crystal; space group; system; theory; site-averaged isomer shift δIS (CaSnO₃ or SnO₂ reference) [mm/s]
La₂Cd₃Sn₃; Pmmm; 119Sn Mössbauer spectrum; r2SCAN meta-GGA; 2.33
ScNb6Sn5; R-3m; 119Sn Mössbauer spectrum; r2SCAN meta-GGA; 1.74
Rh₄Sn₃Si; Pm; 119Sn Mössbauer spectrum; r2SCAN meta-GGA; 1.77
ScMg₂Sn₃; Cmmm; 119Sn Mössbauer spectrum; r2SCAN meta-GGA; 2.28
Sm3Rh4Sn13; Pm-3n; 119Sn Mössbauer spectrum; r2SCAN meta-GGA; 2.13
NiRh₂Sn₆; P2₁/c; 119Sn Mössbauer spectrum; r2SCAN meta-GGA; 2.11
Sn₃SbAs₄; Cmmm; 119Sn Mössbauer spectrum; r2SCAN meta-GGA; 2.57
Ca₂Pt₂Sn₃; C2/m; 119Sn Mössbauer spectrum; r2SCAN meta-GGA; 1.86